Calculations on HfTiPdAg (P4mm, tetragonal) with DFT-r2SCAN yield a partial DOS of Hf 5d states at EF per eV and Hf atom of 0.48, a partial DOS of Ti 3d states at EF per eV and Ti atom of 0.85, a partial DOS of Pd 4d states at EF per eV and Pd atom of 0.095 and a partial DOS of Ag 4d states at EF per eV and Ag atom of 0.032.
Calculations on La7Ir5 (C2/m, monoclinic) with DFT-r2SCAN yield a partial DOS of La 5d states at EF per eV and La atom of 0.61, a partial DOS of La 4f states at EF per eV and La atom of 0.056 and a partial DOS of Ir 5d states at EF per eV and Ir atom of 0.14.
Calculations on LaNi4As2 (R-3m, rhombohedral) with DFT-r2SCAN yield a partial DOS of La 5d states at EF per eV and La atom of 0.48, a partial DOS of La 4f states at EF per eV and La atom of 0.051, a partial DOS of Ni 3d states at EF per eV and Ni atom of 0.70, a partial DOS of As 4s states at EF per eV and As atom of 0.024 and a partial DOS of As 4p states at EF per eV and As atom of 0.24.
With DFT-r2SCAN, we obtain for Ca2Pd3AlSi4 (P-4m2, tetragonal) a partial DOS of Ca 3d states at EF per eV and Ca atom of 0.28, a partial DOS of Pd 4d states at EF per eV and Pd atom of 0.22, a partial DOS of Al 3p states at EF per eV and Al atom of 0.15 and a partial DOS of Si 3p states at EF per eV and Si atom of 0.43.